Computed values

r2SCAN meta-GGA gives Fe3Ge2 (P-6m2) a rigidity modulus of 54 GPa.

r2SCAN+rVV10 predicts that Ag3In2GaSe6 (C2) has a rigidity modulus of 13.0 GPa, a Young's modulus of 36.1 GPa, a Poisson ratio (ν) of 0.39, a density of 5.72 g/cc, a K of 54.8 GPa and an A_U of 0.88.

r2SCAN meta-GGA predicts that ScCu2P2 (P-3m1) has a rigidity modulus of 50.1 GPa, a Young's modulus of 132 GPa, a Poisson ratio (ν) of 0.32, a density of 5.05 g/cc, a K of 119 GPa and an A_U of 0.35.

r2SCAN meta-GGA gives TaNiPd (Cmcm) a rigidity modulus of 67.6 GPa, a Young's modulus of 184 GPa, a Poisson ratio (ν) of 0.36, a density of 13.6 g/cc, a K of 221 GPa and an A_U of 1.6.

r2SCAN+U predicts that Ba2FeRuO6 (Fm-3m) has a rigidity modulus of 89.3 GPa, a Young's modulus of 226 GPa, a Poisson ratio (ν) of 0.27, a density of 6.78 g/cc, a K of 162 GPa and an A_U of 0.26.

r2SCAN+U gives delafossite copper scandium oxide (R-3m) a rigidity modulus of 47 GPa and a Young's modulus of 128 GPa.

r2SCAN meta-GGA predicts that GGG garnet has a rigidity modulus of 86.5 GPa, a Young's modulus of 223 GPa, a Poisson ratio (ν) of 0.29, a density of 7.10 g/cc, a K of 173 GPa and an A_U of 0.00. As measured, it has a shear modulus of 88.41 GPa (garnet, single crystal, 293 K, Hill average of single-crystal constants, adiabatic, ultrasonic pulse), a Young's modulus of 225 GPa (garnet, single crystal), a Poisson's ratio of 0.28 (garnet, single crystal), a density of 7.05 g/cm³ (garnet, single crystal) and a bulk modulus of 171 GPa (garnet).

r2SCAN meta-GGA predicts that Sc2AgZn16 (R3m) has a rigidity modulus of 52.8 GPa, a Young's modulus of 135 GPa, a Poisson ratio (ν) of 0.27, a density of 7.22 g/cc, a K of 99.4 GPa and an A_U of 0.06.